DFT results

r²SCAN gives Co₃Ni₁₃ (Amm2) a mean net atomic charge of Co from Bader analysis of 0.18 e and a mean net atomic charge of Ni from Bader analysis of -0.04 e.